Compound  Space group  Case  Method  Electron density-of-states effective mass (HSE06) [m0]
In2AlP3  Imm2  -  HSE06 with spin-orbit coupling where it matters, at 300 K  0.23
MoSe2  P6_3mc  carriers: electrons  HSE06 with spin-orbit coupling where it matters, at 300 K  1.93